Simulation summary

| crystal | symmetry | method | cell volume V [Å³] | number of formula units Z | volume per atom [Å³] |
|---|---|---|---|---|---|
| trigonal CdHgZn2S4 | P3m1 | DFT-PBEsol | 176.5 | 1 | 22.07 |